{"compound": "α-KHF2", "space_group": "I4/mcm", "system": "Na on K's site", "method": "r2SCAN with HSE06 band edges", "emission width at 300 K (electron capture at charge +1) [eV]": 1.25}